Calculated properties

Q: What does r2SCAN+rVV10 give for NaAgCdSe2 (space group P3m1)?
A: The mean electron mass is 0.12 electron masses.

Task: estimate the r2SCAN result for LaNiZnAl (space group R3m).
Answer: field gradient Vzz (La) -8.03 ×10²¹ V/m², field gradient's asymmetry (La) 0.00, quadrupole coupling size (La) 40.0 MHz, highest NQR line (La) 8.57 MHz, field gradient Vzz (Ni) 7.88 ×10²¹ V/m² and field gradient's asymmetry (Ni) 0.00

Q: What does r2SCAN+U give for NdCu3Fe4O12 (space group Im-3)?
A: The bulk modulus is 208 GPa.

Q: What does r2SCAN+rVV10 give for Sr2CdO3 (space group P-3m1)?
A: The volume is 15.4 Å³ per atom.

Q: What does r2SCAN give for Cu3Au12Al (space group P4/mmm)?
A: The field gradient Vzz (Al) is -0.07 ×10²¹ V/m², the field gradient's asymmetry (Al) is 0.00, the quadrupole coupling size (Al) is 0.236 MHz and the highest NQR line (Al) is 0.071 MHz.

Q: What does r2SCAN+rVV10 shifted to the HSE06 gap give for K2CaUTe4 (space group P2/m)?
A: The theoretical onset above band gap is 0.44 eV, the onset of direct absorption at 10 per μm is 2.66 eV, the direct absorption at 589 nm is 0.41 per μm and the efficiency of an ideal solar cell 0.5 μm thick by direct absorption is 14.6 %.

Task: estimate the SCAN+rVV10 result for TiPdSn (space group P63/mmc).
Answer: volume 17.2 Å³ per atom

Q: What does r2SCAN+U+rVV10 give for CuCoBrCl3 (space group P1)?
A: The field gradient Vzz (Cu) is -13.2 ×10²¹ V/m², the field gradient's asymmetry (Cu) is 0.09, the quadrupole coupling size (Cu) is 70.0 MHz, the highest NQR line (Cu) is 35.0 MHz, the field gradient Vzz (Co) is 2.58 ×10²¹ V/m² and the field gradient's asymmetry (Co) is 0.26.

Q: What does r2SCAN+rVV10 with HSE06 band edges give for interstitial Se in chalcopyrite AgGaSe2 (space group I-42d)?
A: The transition level above valence band (+1/0) is 0.32 eV and the transition level below conduction band (+1/0) is 1.12 eV.

Task: estimate the PET-OMat-S (machine-learned potential) result for Ni9In2GaN3 (space group P-3m1).
Answer: volume 11.3 Å³ per atom

Task: estimate the r2SCAN result for KTiCd5 (space group Pmma) (spin polarisation off).
Answer: density 5.90 g/cm³, cohesive energy 1.55 eV/atom and states at Fermi level 0.499 per eV per atom

Q: What does PET-MAD-S 1.6 (machine-learned potential) give for Li2Cu2SeTe (space group P-6m2)?
A: The lowest optical phonon at the zone centre (negative if imaginary) is -64.99 cm⁻¹.

Q: What does r2SCAN+rVV10 give for a tetragonal YSi2(001)/Sc2S3(111) junction (remark: this method failed a lab check: work of separation)?
A: The work of separation is 0.768 J/m².

Task: estimate the r2SCAN result for Na2Pd2US4 (space group C2/m).
Answer: nearest neighbours (Pd–S) 2.36 Å, nearest neighbours (U–S) 2.65 Å and nearest neighbours (Na–S) 2.91 Å

Task: estimate the HSE06 result for Na(N2H4)2(BH4) (space group Cc).
Answer: electronic permittivity 2.30, refractive index 1.52, birefringence 0.018, reflectance below the gap 0.042 and electronic polarisability 10.8 Å³ per formula unit

Task: estimate the r2SCAN result for Sr2YPd9 (space group R-3m).
Answer: interband ε2 (0.5 eV) 43, interband ε2 (0.75 eV) 35, interband ε2 (1 eV) 43, interband ε2 (1.25 eV) 38, interband ε2 (1.5 eV) 27 and interband ε2 (2 eV) 18

Q: What does vdW-DF give for Cs2Mg2SbBi (space group P4mm)?
A: The volume is 40.0 Å³ per atom.

Task: estimate the revTPSS result for Zr2Fe3Al (space group R-3m).
Answer: volume 14.5 Å³ per atom

Task: estimate the r2SCAN+U result for Ba2La3Cr3Ti2O15 (space group Cmmm).
Answer: gap slope with pressure -9.6 meV/GPa, theoretical gap slope with log volume 1.83 eV, theoretical least direct gap slope with log volume 1.85 eV, log moment slope with log volume 0.22 and hydrostatic bulk modulus 191 GPa

Q: What does r2SCAN+U give for YTi(PO4)2 (space group C2)?
A: The energy of formation is -3.10 eV per atom.

Q: What does r2SCAN give for K2Pt(CN)4Cl2 (space group P21/c)?
A: The energy of formation is -0.33 eV per atom.

Task: estimate the r2SCAN+rVV10 result for Rb2AgBrCl3 (space group Amm2).
Answer: field gradient Vzz (Br) 35.5 ×10²¹ V/m², field gradient's asymmetry (Br) 0.08, quadrupole coupling size (Br) 265 MHz and highest NQR line (Br) 133 MHz

Q: What does r2SCAN give for crawfordite (Na3Sr(CO3)(PO4)) (remark: signs depend on the cell's orientation)?
A: The Pockels coefficient (r43) is -0.18 pm/V and the Pockels coefficient (r12) is -0.07 pm/V.

Task: estimate the r2SCAN result for TlSe-type KInS2 (space group I4/mcm).
Answer: mean Bader charge (K) 0.83 e, mean Bader charge (In) 1.31 e and mean Bader charge (S) -1.07 e

Q: What does r2SCAN+U give for CsRbMnF5 (space group Pmmm)?
A: The electrons per atom (filled shells, F 2p) is 5.7 and the band centre from the valence band top (filled shells, F 2p) is -3.41 eV.

Q: What does r2SCAN give for ScRu2Ga (space group Fm-3m)?
A: The mean Bader charge (Sc) is 1.49 e, the mean Bader charge (Ru) is -0.88 e and the mean Bader charge (Ga) is 0.27 e.

Q: What does r2SCAN give for AuP (space group Imma) (at a temperature of 600 K)?
A: The lattice thermal conductivity (a) is 5.6 W/(m K), the lattice thermal conductivity (b) is 9.0 W/(m K) and the lattice thermal conductivity (c) is 3.1 W/(m K).

Task: estimate the r2SCAN result for Ca2Ga3Si (space group Cm).
Answer: energy of formation -0.49 eV per atom

Task: estimate the r2SCAN result for YRh4CuSn2 (space group R-3m).
Answer: resistivity times mean free path along worst axis 38.8 ×10⁻¹⁶ Ω m²

Task: estimate the GAM result for RbPN2 (space group Fd-3m).
Answer: lowest optical phonon at the zone centre (negative if imaginary) -45.48 cm⁻¹, mean electronic relative permittivity 4.460, long-wavelength refractive index (mean over directions) 2.112 and birefringence (extraordinary less ordinary index) 0.000

Q: What does r2SCAN give for NiPtP (space group P21/m)?
A: The unscreened plasma energy of free electrons is 5.16 eV, the least unscreened plasma energy over polarisations is 4.85 eV, the lowest plasmon is 20.31 eV, the plasmonic quality −ε1/ε2 at 633 nm is 0.08, the sunlight absorbed by an opaque piece is 44 % and the daylight through a 10 nm film is 28 %.

Q: What does r2SCAN give for cubic Sr2MgWO6?
A: The electrons per atom (filled shells, W 5d) is 3.1, the band centre from the valence band top (filled shells, W 5d) is -4.34 eV, the electrons per atom (filled shells, O 2p) is 5.1 and the band centre from the valence band top (filled shells, O 2p) is -2.22 eV.